Computed values

According to r²SCAN, hexagonal ScFe6Ge6 (space group P6/mmm, no. 191) has a spectral position of the reflectivity minimum of 450 nm and a reflectivity at the dip wavelength of 45 %.
According to r²SCAN, tetragonal Mg3Pd4Zn4 (space group I4/mmm, no. 139) has a spectral position of the reflectivity minimum of 410 nm and a reflectivity at the dip wavelength of 39 %.
According to r²SCAN, cubic MgHfNiPt (space group F-43m, no. 216) has a spectral position of the reflectivity minimum of 520 nm and a reflectivity at the dip wavelength of 36 %.
At the r²SCAN level, Cu2AuGeS4 (space group I-42m) shows a spectral position of the reflectivity minimum of 470 nm and a reflectivity at the dip wavelength of 21 %.